First-principles data

Compound, Symmetry, Method, Remark, Result, measured
CaIn5O8, F-43m, r²SCAN, -, density 6.18 g/cm³; energy above competing phases 56 meV/atom; cohesive energy 4.59 eV/atom; states at Fermi level 0.09 per eV per atom, -
tetragonal molybdenum trioxide, "I4_1/a, tetragonal", r²SCAN, -, density 3.93 g/cm³; energy above competing phases 69 meV/atom; cohesive energy 5.54 eV/atom, "MoO3 (Pnma): density = 4.696 g/cm³ (299 K); MoO3 (orthorhombic, Pnma): cohesive energy = 2136 kJ/mol (atomization energy at 0 K)"
amorphous Ge54Si26Ti20 oxide, -, r2SCAN+rVV10, a learned potential made the glass, density 3.254 g/cm³; Young's modulus 53.622 GPa; mean coordination of the cations 4.185; mean bond length 1.740 Å; formation energy -2.328 eV/atom, -
Cd3Sn3BiAs2Sb3, Cm, r²SCAN, -, density 5.912 g/cm³; mean distance to the nearest neighbour 2.711 Å; lattice constant a 7.893 Å; lattice constant b 13.68 Å; lattice constant c 7.829 Å; β of the conventional cell 109.6 °, -
triclinic PtAl4Ge5, "P-1, triclinic", r²SCAN, -, density 5.43 g/cm³; energy above competing phases 0 meV/atom; cohesive energy 4.25 eV/atom; states at Fermi level 0.17 per eV per atom, -
triclinic Zn15CrHf16O48, "P1, triclinic", r²SCAN, -, density 8.22 g/cm³; energy above competing phases 84 meV/atom; cohesive energy 6.17 eV/atom, -
glassy silicon lanthanum oxynitride (Si0.61La0.39O1.313N0.328), -, r2SCAN+rVV10, a learned potential made the glass, density 4.37 g/cm³, -
amorphous Si65Al30Ca5 oxynitride with 52% N, -, r2SCAN+rVV10, a learned potential made the glass, density 2.892 g/cm³; Young's modulus 167.550 GPa; mean coordination of the cations 4.176; mean bond length 1.798 Å; formation energy -2.009 eV/atom, -
hexagonal scandium monosulfide, "P6_3/mmc, hexagonal", r²SCAN, -, density 3.60 g/cm³; energy above competing phases -46 meV/atom; cohesive energy 5.61 eV/atom; states at Fermi level 0.39 per eV per atom, ScS (Fm-3m): density = 3.66 g/cm³ (x-ray)
Mo3CrRh11Pt, Pmm2, r²SCAN, -, density 12.35 g/cm³; energy above competing phases 18 meV/atom; cohesive energy 5.61 eV/atom; states at Fermi level 0.80 per eV per atom, -
trigonal Sc4In2O9, "P-3c1, trigonal", r2SCAN+rVV10, -, density 5.12 g/cm³; energy above competing phases 42 meV/atom; cohesive energy 6.39 eV/atom, -
rhombohedral GaCuOS, "R-3m, rhombohedral", r²SCAN, -, density 5.884 g/cm³; mean distance to the nearest neighbour 2.166 Å; lattice constant a 3.497 Å; lattice constant c 28.98 Å; mean distance from the Ga site to its 4 nearest neighbours 2.059 Å, -
glassy Te0.66Sb0.2Se0.14, -, r2SCAN+rVV10, -, density 5.707 g/cm³; Young's modulus 20.179 GPa; mean coordination 2.477; mean bond length 2.821 Å; formation energy 0.029 eV/atom, -
cubic PbSi53, "F-43m, cubic", r2SCANh, -, density 2.56 g/cm³; energy above competing phases 26 meV/atom, -
monoclinic In2V2O7, "C2/m, monoclinic", r2SCAN+U, -, density 5.02 g/cm³; energy above competing phases 26 meV/atom, -
Bi2WO6, C2/m, r²SCAN, -, density 9.31 g/cm³, Bi2WO6 (Pca21): density = 9.5 g/cm³
CaMn2Si2C, P4/mmm, r²SCAN, -, density 4.21 g/cm³, -
glassy Zr0.45Sc0.29Ta0.19Mg0.07O1.88, -, r2SCAN+rVV10, a learned potential made the glass, density 5.65 g/cm³, -
amorphous Zn71Si29 oxide, -, r2SCAN+rVV10, a learned potential made the glass, density 4.464 g/cm³; Young's modulus 89.605 GPa; mean coordination of the cations 4.160; mean bond length 1.889 Å; formation energy -2.106 eV/atom, -
orthorhombic Ti5Tl3, "Cmmm, orthorhombic", PBEsol, -, density 9.597 g/cm³; mean distance to the nearest neighbour 2.867 Å; lattice constant a 7.751 Å; lattice constant b 8.869 Å; lattice constant c 4.291 Å; mean distance from the Tl site to its 12 nearest neighbours 2.986 Å, -
rhombohedral LiSr3RuO6, "R-3c, rhombohedral", r²SCAN, -, density 5.21 g/cm³; energy above competing phases -64 meV/atom; cohesive energy 5.22 eV/atom, -
glassy La0.58Ba0.42O1.29, -, r2SCAN+rVV10, a learned potential made the glass, density 5.74 g/cm³, -
glassy Ge0.46Te0.28Se0.26, -, r2SCAN+rVV10, a learned potential made the glass, density 5.089 g/cm³; Young's modulus 27.006 GPa; mean coordination 2.917; mean bond length 2.589 Å; formation energy -0.038 eV/atom, -
amorphous La81Al19 oxide, -, r2SCAN+rVV10, a learned potential made the glass, density 5.82 g/cm³, -